DFT results

vanadium palladium silicide (VPdSi) [No. 62] by DFT-r2SCAN => avg. Bader vol. (V) 11.0 Å³, avg. Bader vol. (Pd) 17.8 Å³, avg. Bader vol. (Si) 13.9 Å³
rubidium bismuth plutonium selenide (Rb$_3$BiPu$_2$Se$_6$) [No. 12] by r2SCAN+rVV10 => avg. Bader vol. (Rb) 28.6 Å³, avg. Bader vol. (Bi) 24.2 Å³, avg. Bader vol. (Pu) 22.1 Å³, avg. Bader vol. (Se) 37.8 Å³
C$_7$H$_{14}$NNaO$_9$P$_2$ [No. 2] by r2SCAN+rVV10 => avg. Bader vol. (Na) 8.3 Å³, avg. Bader vol. (C) 9.5 Å³, avg. Bader vol. (P) 3.5 Å³, avg. Bader vol. (O) 17.6 Å³, avg. Bader vol. (N) 13.4 Å³, avg. Bader vol. (H) 3.6 Å³
SrZn5 [Cmcm] by DFT-r2SCAN => avg. Bader vol. (Sr) 20.3 Å³, avg. Bader vol. (Zn) 18.4 Å³
Sr$_3$SiO$_5$ (strontium oxyorthosilicate) [No. 140] by DFT-r2SCAN => avg. Bader vol. (Sr) 16.2 Å³, avg. Bader vol. (Si) 2.8 Å³, avg. Bader vol. (O) 15.2 Å³
intermetallic NiIr$_5$Ga$_4$ [No. 123] by DFT-r2SCAN => avg. Bader vol. (Ni) 9.5 Å³, avg. Bader vol. (Ir) 17.6 Å³, avg. Bader vol. (Ga) 9.6 Å³
intermetallic Rh$_2$CuZn$_3$ [No. 65] by DFT-r2SCAN => avg. Bader vol. (Rh) 16.5 Å³, avg. Bader vol. (Cu) 12.4 Å³, avg. Bader vol. (Zn) 11.0 Å³
lithium protactinium oxide (Li$_7$PaO$_6$) [No. 1] by DFT-r2SCAN => avg. Bader vol. (Li) 3.1 Å³, avg. Bader vol. (Pa) 15.7 Å³, avg. Bader vol. (O) 17.4 Å³
intermetallic Ba$_2$Rh$_4$InSn$_3$ [No. 115] by DFT-r2SCAN => avg. Bader vol. (Ba) 25.2 Å³, avg. Bader vol. (Rh) 23.6 Å³, avg. Bader vol. (In) 20.6 Å³, avg. Bader vol. (Sn) 22.5 Å³
TiPt6Zn5 [C2/m] by DFT-r2SCAN => avg. Bader vol. (Ti) 8.8 Å³, avg. Bader vol. (Pt) 18.6 Å³, avg. Bader vol. (Zn) 10.4 Å³
calcium manganese tantalum nitride (CaMnTa$_2$N$_4$) [No. 63] by DFT-r2SCAN => avg. Bader vol. (Ca) 11.1 Å³, avg. Bader vol. (Mn) 8.9 Å³, avg. Bader vol. (Ta) 10.9 Å³, avg. Bader vol. (N) 12.3 Å³
intermetallic Y$_4$Cu$_2$ZnAl [No. 166] by DFT-r2SCAN => avg. Bader vol. (Y) 17.2 Å³, avg. Bader vol. (Cu) 25.3 Å³, avg. Bader vol. (Zn) 28.0 Å³, avg. Bader vol. (Al) 29.8 Å³